{"formula": "Be2PdCo2", "sg": "#139", "case": "double counting: fixed, kelvin: 600", "xc": "PBEsol+DMFT at 600 K with a fixed double counting", "magnetic-ion PDOS normalized to the total DOS at the poorer DMFT gap edge (0 when the gap is absent or determined by a wide band) [%]": 0.0}
{"formula": "TiFeSiO5", "sg": "#15", "case": "double counting: following, kelvin: 600", "xc": "PBEsol+DMFT at 600 K", "magnetic-ion PDOS normalized to the total DOS at the poorer DMFT gap edge (0 when the gap is absent or determined by a wide band) [%]": 2}
{"formula": "Mn2NiBe3", "sg": "P63/mmc", "case": "double counting: fixed, kelvin: 600", "xc": "PBEsol+DMFT at 600 K with a fixed double counting", "magnetic-ion PDOS normalized to the total DOS at the poorer DMFT gap edge (0 when the gap is absent or determined by a wide band) [%]": 0.0}
{"formula": "Cu2Ca3O4Cl2", "sg": "#139", "case": "double counting: following, kelvin: 600", "xc": "PBEsol+DMFT at 600 K", "magnetic-ion PDOS normalized to the total DOS at the poorer DMFT gap edge (0 when the gap is absent or determined by a wide band) [%]": 66}
{"formula": "BeMnTi", "sg": "#74", "case": "double counting: fixed, kelvin: 600", "xc": "PBEsol+DMFT at 600 K with a fixed double counting", "magnetic-ion PDOS normalized to the total DOS at the poorer DMFT gap edge (0 when the gap is absent or determined by a wide band) [%]": 0.0}
{"formula": "MnAcSi", "sg": "#129", "case": "double counting: fixed, kelvin: 600", "xc": "PBEsol+DMFT at 600 K with a fixed double counting", "magnetic-ion PDOS normalized to the total DOS at the poorer DMFT gap edge (0 when the gap is absent or determined by a wide band) [%]": 0.0}
{"formula": "Ni5Co2Si", "sg": "#139", "case": "double counting: fixed, kelvin: 600", "xc": "PBEsol+DMFT at 600 K with a fixed double counting", "magnetic-ion PDOS normalized to the total DOS at the poorer DMFT gap edge (0 when the gap is absent or determined by a wide band) [%]": 0.0, "mean long-time local moment on cobalt in dynamical mean-field theory [μ_B]": 1.1}
{"formula": "iron palladium", "sg": "#47", "case": "double counting: fixed, kelvin: 600", "xc": "PBEsol+DMFT at 600 K with a fixed double counting", "magnetic-ion PDOS normalized to the total DOS at the poorer DMFT gap edge (0 when the gap is absent or determined by a wide band) [%]": 0.0}
{"formula": "TcMnBr6", "sg": "#149", "case": "double counting: following, kelvin: 600", "xc": "PBEsol+DMFT at 600 K", "magnetic-ion PDOS normalized to the total DOS at the poorer DMFT gap edge (0 when the gap is absent or determined by a wide band) [%]": 48}
{"formula": "Ni2YO4", "sg": "#88", "case": "double counting: following, kelvin: 600", "xc": "PBEsol+DMFT at 600 K", "magnetic-ion PDOS normalized to the total DOS at the poorer DMFT gap edge (0 when the gap is absent or determined by a wide band) [%]": 0.0}
{"formula": "filled skutterudite Fe4KSb12", "case": "double counting: fixed, kelvin: 600", "xc": "PBEsol+DMFT at 600 K with a fixed double counting", "magnetic-ion PDOS normalized to the total DOS at the poorer DMFT gap edge (0 when the gap is absent or determined by a wide band) [%]": 0.0}
{"formula": "ZrMn2Si2", "sg": "I4/mmm", "case": "double counting: fixed, kelvin: 600", "xc": "PBEsol+DMFT at 600 K with a fixed double counting", "magnetic-ion PDOS normalized to the total DOS at the poorer DMFT gap edge (0 when the gap is absent or determined by a wide band) [%]": 0.0}
{"formula": "cobalt(II) oxide", "sg": "#223", "case": "double counting: following, kelvin: 600", "xc": "PBEsol+DMFT at 600 K", "magnetic-ion PDOS normalized to the total DOS at the poorer DMFT gap edge (0 when the gap is absent or determined by a wide band) [%]": 0.0, "mean long-time local moment on cobalt in dynamical mean-field theory [μ_B]": 2.9}
{"formula": "perovskite MnVO3", "sg": "Pnma", "case": "double counting: following, kelvin: 600", "xc": "PBEsol+DMFT at 600 K", "magnetic-ion PDOS normalized to the total DOS at the poorer DMFT gap edge (0 when the gap is absent or determined by a wide band) [%]": 0.0, "mean long-time local moment on manganese in dynamical mean-field theory [μ_B]": 4.8}
{"formula": "Fe3Nb2Si", "sg": "#194", "case": "double counting: fixed, kelvin: 300", "xc": "PBEsol+DMFT at 300 K with a fixed double counting", "magnetic-ion PDOS normalized to the total DOS at the poorer DMFT gap edge (0 when the gap is absent or determined by a wide band) [%]": 0.0}
{"formula": "perovskite CrTlO3", "xc": "PBEsol+DMFT at 600 K", "magnetic-ion PDOS normalized to the total DOS at the poorer DMFT gap edge (0 when the gap is absent or determined by a wide band) [%]": 0.0, "mean long-time local moment on chromium in dynamical mean-field theory [μ_B]": 2.9}
{"formula": "perovskite lutetium manganite", "xc": "PBEsol+DMFT at 600 K", "magnetic-ion PDOS normalized to the total DOS at the poorer DMFT gap edge (0 when the gap is absent or determined by a wide band) [%]": 66, "mean long-time local moment on manganese in dynamical mean-field theory [μ_B]": 3.9}
{"formula": "NiLaO3", "sg": "#167", "case": "j: 0.3, double counting: fixed, kelvin: 600", "xc": "PBEsol+DMFT at 600 K with J = 0.3 eV and a fixed double counting", "magnetic-ion PDOS normalized to the total DOS at the poorer DMFT gap edge (0 when the gap is absent or determined by a wide band) [%]": 0.0}
{"formula": "Ti2Ba4O7", "sg": "#12", "case": "double counting: fixed, kelvin: 600", "xc": "PBEsol+DMFT at 600 K with a fixed double counting", "magnetic-ion PDOS normalized to the total DOS at the poorer DMFT gap edge (0 when the gap is absent or determined by a wide band) [%]": 0.0}
{"formula": "Fe(BF4)F", "sg": "P4/n", "case": "double counting: following, kelvin: 600", "xc": "PBEsol+DMFT at 600 K", "magnetic-ion PDOS normalized to the total DOS at the poorer DMFT gap edge (0 when the gap is absent or determined by a wide band) [%]": 95}
{"formula": "V3Te", "sg": "#223", "case": "double counting: fixed, kelvin: 600", "xc": "PBEsol+DMFT at 600 K with a fixed double counting", "magnetic-ion PDOS normalized to the total DOS at the poorer DMFT gap edge (0 when the gap is absent or determined by a wide band) [%]": 0.0}
{"formula": "FeLaSi", "sg": "#129", "case": "double counting: fixed, kelvin: 600", "xc": "PBEsol+DMFT at 600 K with a fixed double counting", "magnetic-ion PDOS normalized to the total DOS at the poorer DMFT gap edge (0 when the gap is absent or determined by a wide band) [%]": 0.0}
{"formula": "MnCr2Se4", "sg": "Fd-3m", "case": "double counting: following, kelvin: 600", "xc": "PBEsol+DMFT at 600 K", "magnetic-ion PDOS normalized to the total DOS at the poorer DMFT gap edge (0 when the gap is absent or determined by a wide band) [%]": 19}
{"formula": "CrPt", "sg": "P63/mmc", "case": "kelvin: 600", "xc": "PBEsol+DMFT at 600 K", "magnetic-ion PDOS normalized to the total DOS at the poorer DMFT gap edge (0 when the gap is absent or determined by a wide band) [%]": 0.0}
{"formula": "BaTcO3", "sg": "Pm-3m", "case": "double counting: following, kelvin: 600", "xc": "PBEsol+DMFT at 600 K with no U on the anions", "magnetic-ion PDOS normalized to the total DOS at the poorer DMFT gap edge (0 when the gap is absent or determined by a wide band) [%]": 0.0}
{"formula": "Fe2GdGe2", "sg": "#139", "case": "double counting: fixed, kelvin: 600", "xc": "PBEsol+DMFT at 600 K with a fixed double counting", "magnetic-ion PDOS normalized to the total DOS at the poorer DMFT gap edge (0 when the gap is absent or determined by a wide band) [%]": 0.0}
{"formula": "Ti2MnGeO6", "sg": "#146", "xc": "PBEsol+DMFT at 600 K", "magnetic-ion PDOS normalized to the total DOS at the poorer DMFT gap edge (0 when the gap is absent or determined by a wide band) [%]": 0.0, "mean long-time local moment on manganese in dynamical mean-field theory [μ_B]": 4.8}